Simulation summary

Formula, Space group, Method, Result
lead(IV) sulfide, I4/mcm, PET-OMAD-S (machine-learned potential), volume of the conventional unit cell (Z = 4) 275.5 Å³
GaAlTe2, I4/mcm, r2SCAN, volume of the conventional unit cell (16 atoms) 463.4 Å³